Calculations on ordered Mg0.5Zn0.5Te in P-31m, no. 162 with DFT-r2SCAN yield a unit cell volume of 301.2 Å³ and a number of atoms in the cell of 12.
Calculations on SrGeP2O8 in C2/m, no. 12 with vdW-DF3-opt1 yield a conventional cell volume (Z = 2) of 290.7 Å³.
Calculations on HfSnO4 in Cmmm, no. 65 with SevenNet-l3i5 (machine-learned potential) yield a unit cell volume (Z = 2) of 152.5 Å³.
With DFT-r2SCAN, we obtain for SbGa3Se4TeS in Cm, no. 8 a unit cell volume of 566.3 Å³, a number of formula units Z of 2 and a volume per atom of 28.31 Å³.
Calculations on Y6In2CN in P4/mmm, no. 123 with DFT (LDA) yield a unit cell volume (Z = 1) of 217.9 Å³.
With MACE-MPA-0 (machine-learned potential), we obtain for V6MoFe in P4/mmm, no. 123 a unit cell volume (8 atoms) of 107.0 Å³ and a volume per atom of 13.37 Å³.
Calculations on AlSe in C2/m, no. 12 with rVV10 yield a unit cell volume of 212.3 Å³, a number of atoms in the cell of 8 and a volume per atom of 26.53 Å³.
With PET-OMat-S (machine-learned potential), we obtain for MnFeNi in I4mm, no. 107 (remark: not the ground state) a conventional cell volume (Z = 2) of 67.84 Å³.
Calculations on BaLaHf2O6 in P4/mmm with MACE-MPA-0 (machine-learned potential) yield a unit cell volume (10 atoms) of 144.6 Å³.
Calculations on Ga2AlPAs2 in I-4m2, no. 119 with PET-OMat-S (machine-learned potential) yield a volume of the unit cell (12 atoms) of 272.4 Å³.
With r2SCAN+D3(BJ), we obtain for WHfS4 in P-6m2, no. 187 a unit cell volume (Z = 1) of 119.2 Å³ and a volume per atom of 19.87 Å³.
Calculations on CsCoGaRuO6 in C2221 with r2SCAN+rVV10 yield a unit-cell volume of 623.2 Å³ and a number of atoms in the cell of 40.
Calculations on Tl2TeI4 in I4/mmm, no. 139 with r2SCAN+rVV10 yield a volume of the conventional unit cell of 576.4 Å³ and a number of atoms in the cell of 14.
With EAM (force field), we obtain for NiCu2 in I4/mmm, no. 139 a unit cell volume (6 atoms) of 69.21 Å³.
Calculations on TlInBr4Cl2 in C2/m, no. 12 with r2SCAN+rVV10 yield a conventional cell volume of 961.9 Å³ and a number of formula units Z of 4.
With DFT-PBEsol, we obtain for cubic BaZrO3 in Pm-3m a unit cell volume of 73.15 Å³, a number of formula units Z of 1 and a volume per atom of 14.63 Å³.
Calculations on hexagonal Mg2Ni in P6222 with DFT-PBEsol yield a unit cell volume (Z = 6) of 299.2 Å³.
Calculations on 3R-TaS2 in R3m with rev-vdW-DF2 yield a volume of the unit cell (hexagonal axes, Z = 3) of 174.1 Å³ and a volume per atom of 19.34 Å³.
With DFT-r2SCAN, we obtain for PdMn in P4/mmm, no. 123 (remark: not the ground state) a volume of the unit cell (2 atoms) of 30.08 Å³.
With DFT-r2SCAN, we obtain for TiNbS4 in P2/m, no. 10 a unit cell volume of 121.5 Å³, a number of formula units Z of 1 and a volume per atom of 20.25 Å³.
Calculations on MnNbSe3 in P21/m, no. 11 with rVV10 yield a cell volume (Z = 2) of 213.8 Å³ and a volume per atom of 21.38 Å³.
Calculations on Sn7Ge4Si in P3m1 with DFT-PBEsol yield a unit cell volume (12 atoms) of 351.7 Å³.
With r2SCAN+rVV10, we obtain for Li5InO4 in I-42m a unit cell volume (20 atoms) of 199.2 Å³ and a volume per atom of 9.960 Å³.
Calculations on NaNi3O2F6 in P21/c with PBE+U yield a unit cell volume (Z = 2) of 280.6 Å³ and a volume per atom of 11.69 Å³.
Calculations on MgPt2Cd in I4/mmm with vdW-DF3-opt1 yield a volume of the unit cell of 129.3 Å³ and a number of formula units Z of 2.
With DFT-r2SCAN, we obtain for SiGe in P3m1 a conventional cell volume of 425.9 Å³ and a number of formula units Z of 10.
Calculations on AgBa2IO6 in I4/m, no. 87 with r2SCAN+rVV10 yield a unit cell volume of 299.6 Å³, a number of atoms in the cell of 20 and a volume per atom of 14.98 Å³.
Calculations on TiWPd6 in P4/mmm, no. 123 with DFT-r2SCAN yield a unit cell volume (Z = 1) of 118.4 Å³.
Calculations on Ti2TaIr in P4/mmm, no. 123 with DFT-PBEsol yield a cell volume (4 atoms) of 62.43 Å³.
With DFT-PBEsol, we obtain for Ti3MoCo2 in Fmm2, no. 42 a cell volume (Z = 4) of 333.3 Å³ and a volume per atom of 13.89 Å³.
Calculations on Mn5As4 in P63/mcm, no. 193 with DFT-r2SCAN yield a unit cell volume of 294.3 Å³ and a number of formula units Z of 2.
With DFT-PBEsol, we obtain for half-Heusler MgPdSb a cell volume of 246.1 Å³ and a number of atoms in the cell of 12.